Calculated properties

Ni₂PtO₄ [Cmmm, orthorhombic] (transition: Néel) was studied in r2SCAN+U fit to orders, mean field, where its mean-field Néel temperature by the fit to orders equals 324 K.
Li₂Mn₃B₂O₇ [Cc, monoclinic] (transition: Néel) was studied in r2SCAN fit to orders, where its mean-field Néel temperature by the fit to orders equals 764 K, its Curie-Weiss temperature by the fit to orders equals -787 K, its magnon bandwidth by the fit to orders equals 91 meV and its magnon speed by the fit to orders equals 17.4 km/s.
Within r2SCAN+U fit to orders, mean field, BaCoO2 [P3121] (transition: Néel) is found to have a mean-field Néel temperature by the fit to orders of 281 K.
Within r2SCAN fit to orders, mean field, CoCl₂·2H₂O [Immm, orthorhombic] (transition: Néel) is found to have a mean-field Néel temperature by the fit to orders of 370 K.